Calculated properties

HfTaNiSi3 (Amm2)
functional: r2SCAN
unit cell volume: 182.5 Å³
number of atoms in the cell: 12
volume per atom: 15.21 Å³